Computed values

Crystal	Space group	Method	Result
TiSHBr	R3m	r²SCAN+D3(BJ)	unit cell volume (hexagonal axes) 187.1 Å³; number of formula units Z 3
ScMn2AlAs	I4mm	DFT-PBEsol	unit cell volume 152.6 Å³; number of formula units Z 2; volume per atom 15.26 Å³
Eu2MgO3	Immm	DFT-PBEsol	unit cell volume (Z = 2) 163.1 Å³
Ni2Cu	P-3m1	DFT-r2SCAN	unit cell volume (3 atoms) 32.38 Å³; volume per atom 10.79 Å³
Ni3Ge2O5(OH)4	P31m	r²SCAN+U+rVV10	unit cell volume 183.6 Å³; number of atoms in the cell 18
Cd4TeSSe2	Pm	DFT-PBEsol	unit cell volume (8 atoms) 230.0 Å³
TiPd	P4/nmm	DFT-PBEsol	unit cell volume 61.27 Å³; number of formula units Z 2; volume per atom 15.32 Å³
SrCoAsO2	P4/mmm	PET-OMat-S (machine-learned potential)	unit cell volume (Z = 1) 78.58 Å³; volume per atom 15.72 Å³